SrMnAl11 (space group C2/m); r2SCAN meta-GGA; nearest neighbours (Mn–Al) 2.61 Å; nearest neighbours (Al–Al) 2.62 Å; nearest neighbours (Sr–Al) 3.31 Å
Cu2InLa3 (space group P4/mmm, No. 123); r2SCAN meta-GGA; nearest neighbours (La–Cu) 3.14 Å; nearest neighbours (La–In) 3.43 Å
Rb2TiTeSe2 (space group C2/m); r²SCAN+rVV10; nearest neighbours (Ti–Se) 2.33 Å; nearest neighbours (Ti–Te) 2.56 Å; nearest neighbours (Rb–Se) 3.37 Å
Au2IrLa4Rh (space group P2/m, No. 10); r2SCAN meta-GGA; nearest neighbours (La–Ir) 2.90 Å; nearest neighbours (La–Rh) 2.91 Å; nearest neighbours (La–Au) 3.17 Å
CdEuH6Ru (space group F-43m, No. 216); r2SCAN meta-GGA; nearest neighbours (Ru–H) 1.70 Å; nearest neighbours (Cd–H) 2.52 Å; nearest neighbours (Eu–H) 2.52 Å
Li6O7Pd2 (space group P-1, No. 2); r2SCAN meta-GGA; nearest neighbours (Li–O) 1.91 Å; nearest neighbours (Pd–O) 1.98 Å
HgI4U (space group C2/c, No. 15); r²SCAN+rVV10; nearest neighbours (U–I) 2.88 Å; nearest neighbours (Hg–Hg) 3.39 Å
Al5CrZr (space group P4/mmm, No. 123); r2SCAN meta-GGA; nearest neighbours (Cr–Al) 2.52 Å; nearest neighbours (Al–Al) 2.80 Å; nearest neighbours (Zr–Al) 2.91 Å
BiINa2O6 (space group P2_1/c, No. 14); r2SCAN meta-GGA; nearest neighbours (I–O) 1.89 Å; nearest neighbours (Bi–O) 2.30 Å; nearest neighbours (Na–O) 2.34 Å
Cl2INa5O4 (space group Amm2, No. 38); r2SCAN meta-GGA; nearest neighbours (I–O) 1.85 Å; nearest neighbours (Na–O) 2.31 Å; nearest neighbours (Na–Cl) 2.69 Å
ZnInGaTe4 (space group I-4); r²SCAN+rVV10; nearest neighbours (Ga–Te) 2.64 Å; nearest neighbours (Zn–Te) 2.66 Å; nearest neighbours (In–Te) 2.80 Å
NiS3SrTi (space group P2_1/m, No. 11); r2SCAN meta-GGA; nearest neighbours (Ni–S) 2.22 Å; nearest neighbours (Ti–S) 2.35 Å; nearest neighbours (Sr–S) 2.93 Å
Rh2Sr (space group P6_3/mmc, No. 194); r2SCAN meta-GGA; nearest neighbours (Rh–Rh) 2.69 Å; nearest neighbours (Sr–Rh) 3.16 Å
AlCoRh2 (space group Fm-3m, No. 225); r2SCAN meta-GGA; nearest neighbours (Rh–Al) 2.57 Å; nearest neighbours (Rh–Co) 2.57 Å
Bi2ILaO4 (space group P4/mmm, No. 123); r2SCAN meta-GGA; nearest neighbours (Bi–O) 2.26 Å; nearest neighbours (La–O) 2.51 Å; nearest neighbours (Bi–I) 3.68 Å
O6SSb2 (space group P2_12_12, No. 18); r²SCAN+rVV10; nearest neighbours (S–O) 1.47 Å; nearest neighbours (Sb–O) 1.96 Å